Simulation summary

## orthorhombic nickel germanide (Pnma)
DFT (PBE) results
volume of the unit cell (Z = 4): 109.6 Å³
volume per atom: 13.70 Å³

## NdB (Cmcm)
vdW-DF3-opt2 results
volume of the unit cell (Z = 4): 160.4 Å³

## HfTiSn2O8 (P3m1)
MACE-MPA-0 (machine-learned potential) results
volume of the conventional unit cell (12 atoms): 345.5 Å³

## MgZn$_4$S$_5$ (P3m1)
r2SCAN+rVV10 results
conventional cell volume: 399.2 Å³
number of formula units Z: 2
volume per atom: 19.96 Å³

## Na2Cu2TeO6 (C2/m)
MACE-MPA-0 (machine-learned potential) results
volume of the conventional unit cell: 288.3 Å³
number of formula units Z: 2

## RuNbO$_4$ (P2$_1$/c)
DFT (PBE) results
cell volume (Z = 4): 266.3 Å³

## AuGa (Pnma)
DFT (PBE) results
volume of the unit cell: 148.2 Å³
number of formula units Z: 4

## La$_2$AgSi (Fm$\bar{3}$m)
HSE06 hybrid DFT results
cell volume V: 426.3 Å³
number of atoms in the cell: 16

## Ag5Se2Cl (C2/m)
HSE06 hybrid DFT results
unit-cell volume (16 atoms): 363.1 Å³

## rock salt aluminum nitride
DFT (PBE) results
cell volume V: 67.73 Å³
number of formula units Z: 4

## Y$_6$Mg$_3$ZnGa$_2$ (Cm)
DFT (PBEsol) results
volume of the conventional unit cell: 573.1 Å³
number of formula units Z: 2

## Ti5Al (Cmmm)
r2SCAN meta-GGA results
volume of the unit cell (Z = 2): 202.3 Å³

## KAs4O6Br (P6/mmm)
vdW-DF3-opt2 results
volume of the conventional unit cell (12 atoms): 217.1 Å³
volume per atom: 18.10 Å³

## ZrMn$_2$ (Fd$\bar{3}$m)
MS2 results
conventional cell volume (24 atoms): 339.6 Å³

## VRu3 (I4/mmm)
optPBE-vdW results
volume of the unit cell (Z = 2): 110.7 Å³
volume per atom: 13.84 Å³

## VRh$_2$ (Pnma)
r2SCAN meta-GGA results
cell volume V (Z = 4): 163.3 Å³